First-principles data

With optPBE-vdW, we obtain for SnSi4Ge2C (Pm) a unit-cell volume (Z = 1) of 161.4 Å³.
Calculations on TaCo2P2 (P-3m1) with HSE06 yield a conventional cell volume of 63.67 Å³ and a number of formula units Z of 1.
Calculations on SnHfO4 (Cc) with SCAN yield a unit cell volume of 694.0 Å³ and a number of formula units Z of 4.
With rev-vdW-DF2, we obtain for HfZrSe2Te2 (Cm) a unit cell volume of 338.6 Å³ and a number of atoms in the cell of 12.
Calculations on MgInAlO4 (Imma) with r2SCAN yield a unit cell volume of 311.6 Å³, a number of atoms in the cell of 28 and a volume per atom of 11.13 Å³.
With PET-OMAD-S (machine-learned potential), we obtain for Ni2InSn (Fm-3m) a volume of the unit cell (16 atoms) of 242.1 Å³ and a volume per atom of 15.13 Å³.
With r2SCAN, we obtain for Sc2Pd5Al (Pbam) a unit cell volume of 252.3 Å³, a number of formula units Z of 2 and a volume per atom of 15.77 Å³.
With PBEsol+U, we obtain for HfZrIr2As2 (P-4m2) a cell volume (6 atoms) of 112.2 Å³.
With r2SCAN, we obtain for Li7Sn (Pm-3) a unit cell volume of 154.7 Å³ and a number of formula units Z of 1.
With PBE, we obtain for TeO3 (R-3c) a cell volume (hexagonal axes, 24 atoms) of 292.8 Å³.
With PBEsol, we obtain for YSc3InN5 (Cmmm) a volume of the unit cell (40 atoms) of 487.0 Å³ and a volume per atom of 12.17 Å³.
Calculations on MgPt3S8 (R-3m) with r2SCAN+D3(BJ) yield a unit cell volume (hexagonal axes) of 680.3 Å³, a number of atoms in the cell of 36 and a volume per atom of 18.90 Å³.
With r2SCAN+rVV10, we obtain for CsKPt3Se4 (C2/c) a cell volume of 968.4 Å³, a number of atoms in the cell of 36 and a volume per atom of 26.90 Å³.
Calculations on RbLiZnF6 (P312) with PBEsol yield a conventional cell volume of 139.2 Å³ and a number of atoms in the cell of 9.
With r2SCAN+U+rVV10, we obtain for Rb2Cu2Cl5 (Ima2) a volume of the unit cell of 937.8 Å³ and a number of formula units Z of 4.
Calculations on YSe2 (P2_1/c) with r2SCAN yield a cell volume V (12 atoms) of 279.1 Å³.
Calculations on O3-NiO2 with r2SCAN+D3(BJ) yield a unit cell volume (hexagonal axes, Z = 3) of 88.39 Å³.
With r2SCAN+U, we obtain for SrMgFe4O7 (Cc) a cell volume V of 646.9 Å³ and a number of formula units Z of 4.
Calculations on HfZr2Ga2 (P4/mbm) with r2SCAN+rVV10 yield a conventional cell volume (10 atoms) of 194.8 Å³ and a volume per atom of 19.48 Å³.
With MACE-MPA-0+D3(BJ) (machine-learned potential), we obtain for TiSnS3Se (P3m1) a cell volume V (Z = 1) of 129.7 Å³.
Calculations on Ca2Au2AsSb (P3m1) with PBEsol+D3 yield a conventional cell volume of 132.2 Å³, a number of atoms in the cell of 6 and a volume per atom of 22.03 Å³.
Calculations on KLaBi (Imm2) with PBEsol yield a cell volume (Z = 4) of 436.5 Å³.
With r2SCAN+D3(BJ), we obtain for Bi2Te3-type In2Te3 (R-3m) a cell volume V (hexagonal axes, 15 atoms) of 462.6 Å³.
Calculations on Hf4MoGe3 (I4/mcm) with r2SCAN yield a unit cell volume (Z = 4) of 572.2 Å³.